Rb2KIrBr6 [Fm-3m] was studied in HSE06, where its highest Γ-point phonon frequency of the simulation cell equals 225.1 cm^-1.
ordered CdTe0.5Se0.5 [P-4m2, tetragonal] was studied in r2SCAN, where its highest Γ-point phonon frequency of the simulation cell equals 169.7 cm^-1 and its E_mix (ref. CdTe and CdSe, both F-43m) equals 14.73 meV/atom.
CdSb2 [Pna21] was studied in PBEsol, where its highest Γ-point phonon frequency of the simulation cell equals 182.4 cm^-1 and its directional harmonic mean hole mass ⟨1/mh*⟩⁻¹ equals 0.324 m_e.
Within SevenNet-0 (machine-learned potential), HfRuFeGe [F-43m, cubic] is found to have a highest Γ-point phonon frequency of the simulation cell of 205.5 cm^-1.
ordered Zn0.25Cd0.75AlAsO [P1, triclinic] was studied in HSE06, where its highest Γ-point phonon frequency of the simulation cell equals 684.1 cm^-1 and its E_mix (ref. ZnAlAsO and CdAlAsO, both Pca21) equals -0.844 meV/atom.
VCl2 [C2/m] (+1.5% shear strain between [010] and [001]) was studied in HSE06+D3(BJ), where its highest Γ-point phonon frequency of the simulation cell equals 324.4 cm^-1, its largest on-site spin moment equals 2.596 μ_B, its strain energy equals 0.142 meV/atom and its tangential stress equals 0.147 GPa.
Within MACE-MPA-0 (machine-learned potential), PbSn3Se4 [Cmmm, orthorhombic] is found to have a highest Γ-point phonon frequency of the simulation cell of 141.4 cm^-1.